DFT results

According to r2SCAN+rVV10, Ag2SnCl4 (space group Fmm2) has a magnetic moment of 0.00 μB/formula unit.
At the DFT (r2SCAN) level, Cr₃Rh₂N (space group P4₁32, cubic) shows a magnetic moment of 0.00 μB/formula unit.
According to DFT (r2SCAN), AgNiF4 (space group I41md) has a magnetic moment of 0.00 μB/formula unit.
According to r2SCAN+rVV10, YPtSi (space group Pnma) has a magnetic moment of 0.00 μB/formula unit.
At the DFT (PBE) level, MnNiPt (space group Pnma) shows a magnetic moment of 0.00 μB/formula unit.
According to DFT (r2SCAN), Sr₃SnO₄ (space group Pca2₁, orthorhombic) has a magnetic moment of 0.00 μB/formula unit.
At the HSE03 level, VCuCl₂F (space group P2/m, monoclinic) shows a magnetic moment of 0.00 μB/formula unit.
At the DFT (r2SCAN) level, Bi₇Ta₃O₁₈ (space group C2/m, monoclinic) shows a magnetic moment of 0.00 μB/formula unit.
According to r2SCAN+U, calcite-type LuBO₃ has a magnetic moment of 0.00 μB/formula unit.
At the LDA+U level, CuZrWO₆ (space group P4₂nm, tetragonal) (remark: another spin order may be lower) shows a magnetic moment of 1.00 μB/formula unit.
At the DFT (r2SCAN) level, La₂MnN₂ (space group I4/mmm, tetragonal) shows a magnetic moment of 0.00 μB/formula unit.
According to HSE06+D3, HoSeBr (space group Pmmn, orthorhombic) (remark: 4f moments left out) has a magnetic moment of 0.00 μB/formula unit.